First-principles data

## ZnCdSn2P3As in P1, +2% biaxial strain in the (001) plane, other dimensions held
MACE-MPA-0 (machine-learned potential) results
lowest zone-centre optic mode frequency (negative when imaginary): 60.47 cm-1

## AuAlS2 in I-42d
DFT (PBEsol) results
lowest zone-centre optic mode frequency (negative when imaginary): -34.95 cm-1

## Sc2PtGa3 in P3m1
DFT (PBEsol) results
lowest zone-centre optic mode frequency (negative when imaginary): 98.26 cm-1

## LiNbPtHg in F-43m
DFT-LDA results
lowest zone-centre optic mode frequency (negative when imaginary): 152.7 cm-1

## KTlPb2Cl6 in R3
DFT (PBEsol) results
lowest zone-centre optic mode frequency (negative when imaginary): 38.96 cm-1
ε_∞ (isotropic average): 3.895
isotropically averaged refractive index n(λ → ∞): 1.974
linear birefringence (e-ray index minus o-ray index): -0.024

## FeSi2 (iron disilicide) in P4/mmm
PET-OMat-S (machine-learned potential) results
lowest zone-centre optic mode frequency (negative when imaginary): 214.2 cm-1

## LiTeO3F in C2/m
rVV10 results
lowest zone-centre optic mode frequency (negative when imaginary): 55.57 cm-1

## TaNi5Al4 in P4/mmm
HSE06 hybrid DFT results
lowest zone-centre optic mode frequency (negative when imaginary): 78.18 cm-1